Calculations on a selenium substitutional on sulfur (Se_S) (next to 2 Nb and 1 Ta) in a sheet of HfTaNb₂S₈ (on 1 of 24 sublattice sites) with HSE yield a WF of 5.62 eV.

Calculations on the (110) surface of AuCu3-type YIn3 in Pm-3m with r²SCAN yield a WF of 3.94 eV.

With rev-vdW-DF2, we obtain for Rh₅Ge₂Si(100) in Pbam, no. 55 (10.7 Å slab) a WF of 4.78 eV.

Measurements on YB6 (Pm-3m) find a work function of 2.22 eV (Richardson work function, thermionic emission). Calculations on yttrium hexaboride(100) in Pm3̄m, no. 221 with r²SCAN yield a WF of 4.51 eV.

With r²SCAN, we obtain for half-Heusler NbRuSb(111) (terminated by Sb over Ru) a WF of 4.73 eV.

Calculations on Ti₂Al(101̄0) in P6₃/mmc, no. 194 (3.9 Å slab) with LDA yield a WF of 3.97 eV.

Calculations on Heusler LuNi₂Sn(100) in Fm3̄m, no. 225 (terminated by a half-occupied layer of Ni over LuSn) with r²SCAN yield a WF of 4.08 eV.

With r2SCAN+rVV10, we obtain for La₅Sb₃Br(0001) in P6₃/mcm, no. 193 (terminated by a half-occupied layer of La₂Br over La₃Sb₃) a WF of 2.54 eV.

Calculations on ScRh₃B(211) in Pm3̄m, no. 221 with r2SCAN+rVV10 yield a WF of 4.38 eV.

With LDA, we obtain for a freestanding sheet of BiTeSe₄ in P2/m, no. 10 (1-layer-thick film) a WF of 5.71 eV.

With r²SCAN, we obtain for V₃Mn₂C₄(011̄4) in P3̄m1, no. 164 a WF of 4.24 eV.

With HSE, we obtain for SrY₄In₅(110) in P4/mmm, no. 123 (10.6 Å slab) a WF of 3.49 eV.

Calculations on the (010) surface of Sr3Au4Al2 in C2/m (4.6 Å film) with GGA-PBEsol yield a WF of 3.16 eV.

With r²SCAN, we obtain for Au₂InSn(010) in Pmmn, no. 59 (terminated by InSn over 2 Au) a WF of 4.02 eV.

Calculations on Ba₄Ag₃Ga(100) in Pmm2, no. 25 (terminated by Ba₂Ag₂ over Ba₂AgGa) with r²SCAN yield a WF of 2.60 eV.

With r2SCAN+rVV10, we obtain for K₅Ti₆Te₁₂(001) in C2/m, no. 12 a WF of 1.32 eV.

Calculations on YPt₃P(100) in P4mm, no. 99 (terminated by YPt over Pt₂P) with r²SCAN yield a WF of 3.75 eV.

With r²SCAN, we obtain for PrRh₂Ge₂(001) in I4/mmm, no. 139 (terminated by a half-occupied layer of Pr over Ge) a WF of 2.27 eV.

Calculations on Heusler Co₂TaGa(331) with r2SCAN+rVV10 yield a WF of 4.63 eV.

Calculations on L21 Ni₂ZnGe(100) (terminated by ZnGe over 2 Ni) with r²SCAN yield a WF of 4.29 eV.

With r2SCAN+rVV10, we obtain for the (010) surface of TaTe3 in Cmcm a WF of 4.97 eV.

Calculations on YPdSi(010) in Pmmn, no. 59 (terminated by a half-occupied layer of Y over Pd, Si, Pd, Si, 2 Y, Si, Pd, Si, Pd and 2 Y) with r²SCAN yield a WF of 2.27 eV.

With r²SCAN, we obtain for type-I clathrate Ba₄Si₂₃(211) (terminated by Si over BaSi₃) a WF of 3.76 eV.

With r²SCAN, we obtain for the (100) surface of TiRuO4 in Cmmm a WF of 5.73 eV.

Calculations on the (110) surface of Ca2Pd2In in C2/c (ending in half a plane of Ca over Pd) with r²SCAN yield a WF of 2.56 eV.

Calculations on MgNbZn₂(110) in P4/mmm, no. 123 (6.2 Å slab) with HSE (remark: doubtful) yield a WF of 3.88 eV.

With GGA-PBEsol, we obtain for Ti₄ON₄(310) in I4/m, no. 87 a WF of 3.44 eV.

Calculations on LiMg₈Au₆(101̄1) in R3̄, no. 148 with r²SCAN yield a WF of 3.49 eV.

Calculations on BaSr₂Mg₂In₂(112̄0) in R3̄m, no. 166 (7.8 Å slab) with HSE yield a WF of 2.97 eV.

With r²SCAN, we obtain for Mg₄AuZn₃(101̄0) in R3̄m, no. 166 (6.6 Å slab) a WF of 3.99 eV.

Calculations on Ag₆Al(0001) in R3̄, no. 148 (9.3 Å slab) with LDA yield a WF of 4.80 eV.

Calculations on the (010) surface of PtNi2Cu3 in Cm (7.8 Å film) with GGA-PBEsol yield a WF of 4.74 eV.